We ran DFT-r2SCAN on K₂H₂Se (C2/c) and found that its volume of the unit cell (20 atoms) is 456.2 Å³. We ran DFT-r2SCAN on CuBiSe2 (R3m) and found that its volume of the unit cell (hexagonal axes) is 334.9 Å³, its number of formula units Z is 3 and its volume per atom is 27.91 Å³. We ran DFT-PBEsol on Ta₂Zr₂GeSi (P4mm) and found that its volume of the unit cell is 104.9 Å³, its number of formula units Z is 1 and its volume per atom is 17.49 Å³. When Al₂PSb (P4/mmm) is calculated with DFT-PBE, the volume of the unit cell is 81.33 Å³ and the number of formula units Z is 1. When CuN2I2 (C2/m) is calculated with DFT-r2SCAN, the volume of the unit cell (20 atoms) is 616.4 Å³ and the volume per atom is 30.82 Å³. We ran PET-MAD-S 1.6 (machine-learned potential) on Al₅As₃Sb₂ (Imm2) and found that its volume of the unit cell is 508.3 Å³ and its number of formula units Z is 2. When NaGaAs (C2/m) is calculated with DFT-r2SCAN, the volume of the unit cell (Z = 4) is 277.8 Å³ and the volume per atom is 23.15 Å³. We ran DFT-HSE06 on SrCu3 (R-3m) and found that its volume of the unit cell (hexagonal axes, Z = 3) is 248.2 Å³ and its volume per atom is 20.68 Å³.